With PBEsol, we obtain for trigonal MgBe2P2 (space group P-3m1, #164) an entropy at 298.15 K of 92.75 J/(mol K). Calculations on monoclinic TiTa6Mo2 (space group C2/m, #12) with r2SCAN yield an energy above hull of 28 meV/atom, a cohesive energy of 7.16 eV/atom, a states at Fermi level of 0.98 per eV per atom, an unenhanced Sommerfeld coefficient of 20.88 mJ/(mol K²), a density of 14.09 g/cm³ and a formation energy with spin-orbit coupling of -0.088 eV/atom. With r2SCAN, we obtain for Tm4Rh7Ge6 (space group Im-3m) an energy above hull of 0.0 meV/atom, a states at Fermi level of 0.47 per eV per atom, an unenhanced Sommerfeld coefficient of 18.7 mJ/(mol K²) and a density of 10.73 g/cm³. Calculations on monoclinic CrSnF4 (space group C2/c, #15) with r2SCAN+U yield a vibrational entropy (50 K) of 19.2 J/(mol K), a vibrational entropy (100 K) of 55.8 J/(mol K), a vibrational entropy (200 K) of 121.8 J/(mol K), a vibrational entropy (298 K) of 171.6 J/(mol K), a vibrational entropy (600 K) of 268.8 J/(mol K) and a vibrational entropy (1000 K) of 343.8 J/(mol K). With r2SCAN, we obtain for tetragonal CaEu2UN4 (space group I4/mmm, #139) an energy above hull of 23 meV/atom, a cohesive energy of 5.35 eV/atom, a states at Fermi level of 1.26 per eV per atom, an unenhanced Sommerfeld coefficient of 23.76 mJ/(mol K²), a density of 8.42 g/cm³ and a formation energy with spin-orbit coupling of -1.498 eV/atom. With r2SCAN, we obtain for Zr3FeGa3Ge2 (space group P-62m) an energy above hull of 110 meV/atom, a cohesive energy of 4.75 eV/atom, a states at Fermi level of 0.53 per eV per atom, an unenhanced Sommerfeld coefficient of 11.34 mJ/(mol K²) and a density of 7.45 g/cm³. Calculations on cubic TiCo7 (space group Fm-3m, #225) (lattice parameters set to TiRh7 values) with PBEsol+DMFT yield an electronic heat capacity coefficient γ of 249.12 mJ/(mol K²). With r2SCAN+rVV10, we obtain for rhombohedral GeSbTe3 (space group R3m, #160) an energy above hull of 44 meV/atom, a cohesive energy of 2.94 eV/atom, a states at Fermi level of 0.52 per eV per atom, an unenhanced Sommerfeld coefficient of 6.10 mJ/(mol K²), a density of 6.37 g/cm³ and a formation energy with spin-orbit coupling of -0.059 eV/atom. Calculations on tetragonal CuAmOSe (space group P4/nmm, #129) with r2SCAN yield an energy above hull of 0.0 meV/atom, a cohesive energy of 4.75 eV/atom, a states at Fermi level of 0.45 per eV per atom, an unenhanced Sommerfeld coefficient of 4.28 mJ/(mol K²), a density of 9.70 g/cm³ and a formation energy with spin-orbit coupling of -1.903 eV/atom. With r2SCAN, we obtain for K3Si(NO3)F6 (space group P63/mmc) a vibrational entropy (50 K) of 43 J/(mol K), a vibrational entropy (100 K) of 123 J/(mol K), a vibrational entropy (200 K) of 251 J/(mol K), a vibrational entropy (298 K) of 347 J/(mol K), a vibrational entropy (600 K) of 550 J/(mol K) and a vibrational entropy (1000 K) of 715 J/(mol K). Calculations on monoclinic Mn4CoGa (space group C2/m, #12) with PBEsol+DMFT yield an electronic heat capacity coefficient γ of 65.10 mJ/(mol K²). With r2SCAN, we obtain for orthorhombic Ti3IrCu2 (space group Cmmm, #65) an energy above hull of 53 meV/atom, a cohesive energy of 5.23 eV/atom, a states at Fermi level of 0.74 per eV per atom, an unenhanced Sommerfeld coefficient of 10.44 mJ/(mol K²), a density of 8.87 g/cm³ and a formation energy with spin-orbit coupling of -0.401 eV/atom.